Simulation summary

HISS gives beta-RbSiH3 an orientationally averaged effective hole mass (harmonic average) of 0.995 m₀, a Hill-averaged shear modulus G_H of 6.82 GPa, a VRH-averaged elastic modulus E of 16.94 GPa, an isotropic Poisson ratio (VRH) of 0.242, a longitudinal sound velocity v_l (polycrystalline) of 3.089 km/s and a shear sound speed (polycrystalline) of 1.801 km/s.

HSE gives the (10-14) face of rhombohedral FeF3 (No. 167) (outermost layer F, subsurface FeF, from the bulk band edges) a CBM depth below vacuum of 6.84 eV.

r2SCAN+rVV10 gives C11H13BrO (No. 4) an energy above hull (E_hull) of 168 meV atom⁻¹, an atomisation energy per atom of 4.71 eV/atom and a density ρ of 1.60 g/cm3.

r²SCAN predicts that elpasolite ScNaRb2F6 has a mean atoms-in-molecules (AIM) basin volume for Rb of 24.2 Å^3, a mean atoms-in-molecules (AIM) basin volume for Na of 7.8 Å^3, a mean atoms-in-molecules (AIM) basin volume for Sc of 8.0 Å^3 and a mean atoms-in-molecules (AIM) basin volume for F of 15.5 Å^3.

r²SCAN predicts that Rh6MgSiAs3 (No. 187) has a frequency of the uppermost As NQR line of 30.9 MHz.

r²SCAN predicts that ZrTiCS (P63mc) has an occupied S 3p band center relative to the Fermi level of -5.10 eV.

GGA-PBEsol gives CuIr2Ba (No. 160) (-3.6% biaxial strain in the (0001) plane, other dimensions held) a DOS within ~0.2 eV of E_F of 0.937 states/eV per atom, a mean Fermi velocity ⟨v_F⟩ of 2.820 10⁵ m/s, a total energy per atom referenced to zero strain of 74.57 meV atom⁻¹ and a mean in-plane stress (negative in compression) of -16.03 GPa.

r²SCAN gives SrTiB2O6 (No. 148) a u_rms of O along c at 298 K of 0.107 Å and a r.m.s. amplitude of thermal vibration of O transverse to the c-axis at T = 298 K of 0.083 Å.